{"formula": "orthorhombic dibarium silicate", "case": "interstitial hydrogen (H_i)", "xc": "the study of a defect in DD-RSH-CAM (with r2SCAN's lattice and size correction)", "defect's donor level by DD-RSH-CAM, below the conduction-band bottom [eV]": 2.61, "defect's acceptor level by DD-RSH-CAM, above the valence-band top [eV]": 5.55, "defect's deepest level by DD-RSH-CAM, from the nearer band edge [eV]": 2.61, "formation energy of interstitial H⁺ at the valence-band top, from H2 gas, by DD-RSH-CAM [eV]": -3.53}
{"formula": "In2BaO4", "sg": "P21/c, No. 14", "case": "interstitial silver (Ag_i)", "xc": "the study of a defect in DD-RSH-CAM (in r2SCAN's lattice)", "defect's donor level by DD-RSH-CAM, below the conduction-band bottom [eV]": 0.19, "defect's acceptor level by DD-RSH-CAM, above the valence-band top [eV]": 3.73, "defect's deepest level by DD-RSH-CAM, from the nearer band edge [eV]": 1.20}
{"formula": "InBiTeO6", "sg": "P312, No. 149", "case": "interstitial hydrogen (H_i)", "xc": "the study of a defect in DD-RSH-CAM (with r2SCAN's lattice and size correction)", "defect's donor level by DD-RSH-CAM, below the conduction-band bottom [eV]": 1.29, "defect's acceptor level by DD-RSH-CAM, above the valence-band top [eV]": 2.98, "defect's deepest level by DD-RSH-CAM, from the nearer band edge [eV]": 1.29, "formation energy of interstitial H⁺ at the valence-band top, from H2 gas, by DD-RSH-CAM [eV]": -2.56}
{"formula": "ZnInAlSnN4", "sg": "Pc", "case": "N vacancy", "xc": "a hydrogen-like model (on r2SCAN+rVV10's band mass)", "remark": "a hydrogen-like estimate", "defect's donor level by DD-RSH-CAM, below the conduction-band bottom [eV]": 0.02}